Computed values

SevenNet-0 (machine-learned potential) run on Ba3VO5 (space group I4/mcm, tetragonal) finished: conventional cell volume = 660.3 Å³, number of formula units Z = 4